DFT results

formula & space group & functional & unit cell volume [Å³] & number of formula units Z & volume per atom [Å³] \\
\hline
HfTi$_{3}$N$_{2}$ & Amm2 & SevenNet-l3i5 (machine-learned potential) & 158.8 & 2 & 13.23 \\